Simulation summary

MACE-MPA-0 (machine-learned potential) predicts that rhombohedral Li2Cl3 (#167) has a conventional cell volume (hexagonal axes) of 604.5 Å³ and a number of atoms in the cell of 30.
r²SCAN+rVV10 gives BiScO3 (C2/c) a volume of the conventional unit cell of 542.0 Å³, a number of atoms in the cell of 40 and a volume per atom of 13.55 Å³.
DFT-PBEsol predicts that ScHf2TiN5 (Cm) has a cell volume of 216.0 Å³, a number of formula units Z of 2 and a volume per atom of 12.00 Å³.
DFT-HSE06 gives orthorhombic ZrCo2Ge2 (#69) a volume of the unit cell (Z = 4) of 284.2 Å³.
MS1 gives cubic Tl2MoNaF6 (#225) a unit-cell volume (Z = 4) of 653.5 Å³ and a volume per atom of 16.34 Å³.
SevenNet-0 (machine-learned potential) gives BaPbSnO4 (Cmc21) a unit cell volume of 470.6 Å³ and a number of atoms in the cell of 28.
DFT (LDA) gives orthorhombic GaTi (#62) a volume of the conventional unit cell of 119.4 Å³, a number of atoms in the cell of 8 and a volume per atom of 14.93 Å³.
DFT-r2SCAN gives hexagonal NiNb5Ge3 (#193) a volume of the conventional unit cell of 287.8 Å³, a number of atoms in the cell of 18 and a volume per atom of 15.99 Å³.
DFT-PBEsol gives monoclinic Pb6Se5 (#12) a cell volume (Z = 2) of 645.6 Å³.
DFT-r2SCAN gives monoclinic Zn3MgS3Se (#6) a cell volume V of 168.4 Å³ and a number of formula units Z of 1.
OFR2 gives ScNb2Si2 (P4/mbm) a conventional cell volume (10 atoms) of 162.2 Å³ and a volume per atom of 16.22 Å³.
DFT-PBE gives L11 CuPt (#166) a cell volume V (hexagonal axes) of 83.58 Å³ and a number of atoms in the cell of 6.
DFT-PBEsol gives ThCr2Si2-type Co2SmSi2 a cell volume V (10 atoms) of 147.4 Å³.
DFT-PBEsol predicts that fergusonite NbGdO4 has a unit cell volume (24 atoms) of 298.3 Å³.
PET-OMat-S (machine-learned potential) predicts that Ge3Sn (P3m1) has a unit-cell volume of 108.3 Å³ and a number of formula units Z of 1.
MS-B86bl predicts that orthorhombic WMoSc4N8 (#22) has a unit cell volume of 739.1 Å³, a number of formula units Z of 4 and a volume per atom of 13.20 Å³.